Simulation summary

| formula | symmetry | theory | remark | ω_max(Γ) [cm^-1] |
|---|---|---|---|---|
| NaBaTeF | P4/nmm | PET-MAD-S 1.6 (machine-learned potential) | without LO-TO splitting | 291 |